Simulation summary

- Ni<sub>10</sub>Co<sub>5</sub>O<sub>16</sub> [R-3m]: r2SCAN+U (remark: the magnetic order is undecided) magnetic moment 0.03 μB per atom
- LaInCu<sub>2</sub>Te<sub>4</sub> [P2/m]: hybrid DFT (HSE06) calculated smallest direct gap 0.487 eV, median energy of the optical transitions 3.524 eV
- LaCuZn [P-62m]: DFT (r2SCAN) colour CIELAB (L*) 82, colour CIELAB (a*) 1, colour CIELAB (b*) 1, colour CIELAB (C*) 2
- Zn2SiO4 [R-3]: DFT-PBEsol static dielectric constant 7.3; vs observed: static permittivity 6.6 (willemite, ceramic, at microwave frequency)